{"formula": "CdBeTe2", "sg": "I-42d", "xc": "G0W0 from r2SCAN (with r2SCAN's spin-orbit coupling added)", "calculated least direct gap by G0W0 with spin-orbit coupling [eV]": 2.76, "calculated excess of the least direct gap over the band gap by G0W0 with spin-orbit coupling [eV]": 0.00}
{"formula": "YGG garnet", "xc": "G0W0 from r2SCAN (with r2SCAN's spin-orbit coupling added)", "calculated least direct gap by G0W0 with spin-orbit coupling [eV]": 6.03, "calculated excess of the least direct gap over the band gap by G0W0 with spin-orbit coupling [eV]": 0.00}